When IrPtSi (space group F-43m) is calculated with DFT (PBE), the total spin moment is 0.00 μB/formula unit.
When CsBi2ClF6 (space group C2/m) is calculated with r2SCAN+rVV10, the total spin moment is 0.00 μB/formula unit.
When ScP (space group F-43m) is calculated with DFT (r2SCAN), the total spin moment is 0.00 μB/formula unit.
When MnZnOTe (space group P3m1) is calculated with DFT (PBE) (remark: another spin order may be lower), the total spin moment is 5.00 μB/formula unit.
When Heusler Co2MnGa (space group Fm-3m) is calculated with PBEsol+SOC, the total spin moment is 4.07 μB/formula unit.
We ran r2SCAN+rVV10 on Fe2SiO3Se (space group Pbam) and found that its total spin moment is 0.00 μB/formula unit.
When NiAsO3 (space group P1) is calculated with hybrid DFT (HSE06), the total spin moment is 0.00 μB/formula unit.
When CsAlF4 (space group P4/mmm) is calculated with r2SCAN0, the total spin moment is 0.00 μB/formula unit.
When HoAu2In (space group Fm-3m) is calculated with rMS-RPBEl (remark: another spin order may be lower), the total spin moment is 3.58 μB/formula unit.
We ran DFT (r2SCAN) on TaN (space group P63/mmc) and found that its total spin moment is 0.00 μB/formula unit.
When ZrCr6Ge6 (space group P6/mmm) is calculated with DFT (PBE), the total spin moment is 0.00 μB/formula unit.
When AgMg2GaTe4 (space group I-42m) is calculated with r2SCAN+rVV10, the total spin moment is 0.00 μB/formula unit.